{"formula": "As1 P3 Tc1", "sg": "#2", "xc": "DFT (r2SCAN)", "unit cell volume [Å³]": 167.5, "number of atoms in the cell": 10}